When Mg$_{3}$NiO$_{4}$ (space group Pm$\bar{3}$m) (gap: HSE06, wavelength: 589, thickness: 500) is calculated with r2SCAN+U with independent particles and HSE06's gap, the spread of the onset of absorption between polarisations is 0.00 eV, the absorption coefficient at 589 nm is 0.00 per μm, the limiting solar efficiency of a film 500 nm thick is 0.0 %, the electronic permittivity by independent particles is 3.31 and the Abbe number is 38.9. We ran r2SCAN with independent particles and HSE06's gap on BrCl$_{10}$Cs$_{4}$ISb$_{2}$ (space group P4/mmm) (gap: HSE06, wavelength: 1064, thickness: 500) and found that its spread of the onset of absorption between polarisations is 0.01 eV, its absorption coefficient at 1064 nm is 11.94 per μm, its limiting solar efficiency of a film 500 nm thick is 16.8 % and its electronic permittivity by independent particles is 4.32. When Mg$_{3}$O$_{6}$Te (space group R$\bar{3}$) (gap: HSE06, wavelength: 193, thickness: 500) is calculated with r2SCAN with independent particles and HSE06's gap, the spread of the onset of absorption between polarisations is 0.20 eV, the absorption coefficient at 193 nm is 16.56 per μm, the limiting solar efficiency of a film 500 nm thick is 0.0 %, the electronic permittivity by independent particles is 3.05 and the Abbe number is 52.2. We ran r2SCAN+rVV10 with independent particles and HSE06's gap on As$_{5}$Br$_{4}$Ga$_{5}$H$_{5}$I (space group Cm) and found that its spread of the onset of absorption between polarisations is 2.02 eV, its electronic permittivity by independent particles is 5.72, its limiting solar efficiency of a film 500 nm thick is 22.8 % and its absorption coefficient at 589 nm is 3.66 per μm.